DFT results

| formula | space group | system | functional | remark | result |
|---|---|---|---|---|---|
| 66.7In2O3·33.3WO3 glass | - | - | r2SCAN with HSE06's shift | a learned potential made the glass | theoretical Tauc gap 3.092 eV; refractive index at 633 nm 2.082 |
| tetragonal YIr2Si2 | P4/nmm, tetragonal | neutral vacancy on the silicon sublattice (V_Si), 2b site (0.75, 0.25, 0.5), under Si-rich conditions | r2SCAN | - | formation energy 1.52 eV |
| monoclinic Cs2CeAcS4 | P2/m, monoclinic | - | r2SCAN+rVV10 | - | distance to the next valence band of its spin 1.89 eV; distance to the valence top of the other spin 1.96 eV |
| CaMn2AsO4 | C2 | - | r2SCAN+U | - | nearest neighbours (As–O) 1.81 Å; nearest neighbours (Mn–O) 2.03 Å; nearest neighbours (Ca–O) 2.29 Å |